Calculated properties

| compound | symmetry | case | theory | remark | result |
|---|---|---|---|---|---|
| La₂Ni₄Sb₂CN | #12 | uniaxially strained by +1.5% along [010] | DFT (PBEsol) | - | mean atomic volume 16.2 Å³ per atom |
| NaYAs2O7 | C2 | - | r2SCAN + SOC | - | spin-splitting energy ΔE (VB) 1 meV; conduction-band spin splitting 0.00 meV |
| Mg₄In₃Bi | #51 | - | r2SCAN meta-GGA | - | bismuth 6p occupation number per atom 3.8; occupied Bi 6p band center relative to the Fermi level -3.33 eV |
| ZrTi₂Pd₄P₄ | #6 | - | r2SCAN meta-GGA | - | plasma frequency ωp 0.99 eV; √⟨v_F²⟩ 1.94 ×10⁵ m/s; ρλ 109 ×10⁻¹⁶ Ω m²; smallest principal plasma frequency 0.79 eV; maximum Drude plasma frequency 1.24 eV; ρ0λ along the best axis 80.1 ×10⁻¹⁶ Ω m² |
| GaSnF₄ | #12 | electrons | r2SCAN + SOC | - | thermoelectric power at 900 K and a carrier density of 1e+18 cm⁻³ -715 μV K⁻¹; thermoelectric power at 900 K and a carrier density of 1e+19 cm⁻³ -517 μV K⁻¹; thermoelectric power at 900 K and a carrier density of 1e+20 cm⁻³ -321 μV K⁻¹; thermoelectric power at 900 K and a carrier density of 1e+21 cm⁻³ -139 μV K⁻¹ |
| Fr2NaAmBr6 | Fm-3m | - | HSE06 hybrid DFT | - | theoretical bandgap 2.52 eV |
| Pd3RhTe2 | Ibam | - | r2SCAN meta-GGA | - | palladium 4d density of states at the Fermi energy per eV per palladium atom 0.49; rhodium 4d density of states at the Fermi energy per eV per rhodium atom 1.00; tellurium 5s density of states at the Fermi energy per eV per tellurium atom 0.088; tellurium 5p density of states at the Fermi energy per eV per tellurium atom 0.61 |
| Nb₂CSe₂ | #166 | starting from the R3̄m structure | HSE06+D3(BJ) | without LO-TO splitting | highest-frequency Γ mode without LO–TO splitting 609 cm^-1 |